Calculated properties

compound  system  functional  remark  result
zinc-blende InP  phosphorus vacancy paired with oxygen replacing phosphorus  r²SCAN  the host may rearrange around O_P–v_P(+2); the host may rearrange around O_P–v_P(0)  (0/+2) defect level above the top of the valence band 0.44 eV
β-CsBiS2  T = 300 K  r²SCAN+rVV10  -  median mean free path of heat-carrying phonons 6.5 nm; median velocity of the phonons responsible for heat conduction 1.3 km s⁻¹; median lifetime of heat-carrying phonons 4.7 ps